First-principles data

r2SCAN+rVV10 shifted to the HSE06 gap predicts that C14H14N8S4 (P21/c) has a refractive index at long wavelengths of 1.92, an electronic permittivity of 3.67, a refractive index at 589 nm of 2.00, a birefringence at long wavelengths of 0.141, a birefringence at 589 nm of 0.141 and a Abbe number of 14.
r2SCAN shifted to the HSE06 gap+SOC gives Cs2PbCu2Cl6 (C2/m) a refractive index at long wavelengths of 1.89, an electronic permittivity of 3.57, a refractive index at 589 nm of 1.98, a birefringence at long wavelengths of 0.069, a birefringence at 589 nm of 0.094 and a Abbe number of 12.
r2SCAN shifted to the HSE06 gap gives copper oxyselenite-II a refractive index at long wavelengths of 2.03, an electronic permittivity of 4.10, a refractive index at 589 nm of 2.09, a birefringence at long wavelengths of 0.032, a birefringence at 589 nm of 0.037 and a Abbe number of 19.
In the lab, Bi2O3 (P21/c) shows a refractive index of 2.45 (at 589 nm). r2SCAN shifted to the HSE06 gap gives HPC-bismuth oxide a refractive index at long wavelengths of 2.59, an electronic permittivity of 6.73, a refractive index at 589 nm of 2.77, a birefringence at long wavelengths of 0.015, a birefringence at 589 nm of 0.003 and an onset of direct absorption at 1 per μm of 2.72 eV.